Computed values

formula	symmetry	case	functional	remark	result
tetragonal FeCo5Au2N2	I4/mmm, tetragonal	-	PBEsol	-	volume 11 Å³/atom
triclinic C20H14I2N4O2	P-1, triclinic	-	r2SCAN+rVV10	-	calculated band gap 2.8 eV
monoclinic CoPd7Ga4	P21/m, monoclinic	-	r2SCAN	-	volume 14 Å³/atom
orthorhombic ZrSnTe3	Pnma, orthorhombic	-	r2SCAN+rVV10 shifted to the HSE06 gap	-	refractive index at 589 nm (along a) 4.02; refractive index at 589 nm (along b) 3.25; refractive index at 589 nm (along c) 4.32
B2 MnZn	Pm-3m, cubic	-	HISS	without LO-TO splitting	highest zone-center phonon 201 cm-1
Zr18.18Al18.18O63.64 glass	-	point defect Cl_i, arithmetic mean over sites, Fermi level at E_V, with respect to molecular Cl2	r2SCAN	the same calculation in HSE06 failed its lab check; a learned potential made the glass	formation energy (charge +1) 0.83 eV; formation energy (charge 0) 1.79 eV; formation energy (charge -1) 2.29 eV
trigonal Zn5S4Te	P3m1, trigonal	-	r2SCAN	-	lowest optical phonon at the zone centre (negative if imaginary) 23.60 cm⁻¹
tetragonal BaMg4Ge2	P42/mnm, tetragonal	-	r2SCAN	-	absorption of a small sphere in water (400 to 700 nm) 14 μm²/μm³; absorption of a small sphere in water (700 to 1350 nm) 4.4 μm²/μm³
monoclinic C3H3O3F4	C2/c, monoclinic	-	r2SCAN+rVV10	-	electron effective mass 4.80 m_e
hexagonal SrPt3Al2 (10-10) surface	P6/mmm, hexagonal	-	r2SCAN	-	surface energy 1.5 J/m2
tetragonal Sr2Ag3Sn4Ge	P-4m2, tetragonal	-	r2SCAN	-	states at the Fermi level per eV per atom of its element (Sr 4d) 0.29; states at the Fermi level per eV per atom of its element (Ag 4d) 0.067; states at the Fermi level per eV per atom of its element (Sn 5s) 0.054; states at the Fermi level per eV per atom of its element (Sn 5p) 0.51; states at the Fermi level per eV per atom of its element (Ge 4s) 0.096; states at the Fermi level per eV per atom of its element (Ge 4p) 0.19
hexagonal Mg3ZnO4	P-6m2, hexagonal	at 6 gigapascals	LDA	-	volume 10 Å³/atom